First-principles data

According to r²SCAN, AgZnIn4 in I422 has a heat of formation of -0.01 eV per atom.
According to r²SCAN+rVV10, Mg3PbSe in P-4m2 has a heat of formation of -0.45 eV per atom.
According to r²SCAN, Ti3Ru3Ge2P in P-62m has a heat of formation of -0.82 eV per atom.
According to r²SCAN, Cs2Sn5Xe3S10 in C2/m has a heat of formation of -0.56 eV per atom.
According to r²SCAN, TiNbFe4 in F-43m has a heat of formation of -0.11 eV per atom.
At the r²SCAN level, K3Nb3O6(BO3)2 in P31m shows a heat of formation of -2.75 eV per atom.
According to r²SCAN+rVV10, BaFe2O4·H2O in Cm has a heat of formation of -1.84 eV per atom.
According to r²SCAN, ScWC2 in I41/amd has a heat of formation of -0.44 eV per atom.
According to r²SCAN, Hf2OsRhP2 in P21/m has a heat of formation of -1.13 eV per atom.
At the r²SCAN level, KNaO in C2/m shows a heat of formation of -1.20 eV per atom.
According to r²SCAN+D4, ZrNCl in P3m1 has a heat of formation of -1.92 eV per atom.
At the PBE level, Na3SbS4 in I-43m shows a heat of formation of -0.77 eV per atom.